With r2SCAN+rVV10, we obtain for glassy Si–Mg–O–N (31.7 at.% Si, 8.9 at.% Mg, 33.2 at.% O and 26.1 at.% N) (remark: a learned potential made the glass) a density of 2.811 g/cm³, a Young's modulus of 149.059 GPa, a mean coordination of the cations of 4.132, a mean bond length of 1.782 Å and a formation energy of -2.083 eV/atom.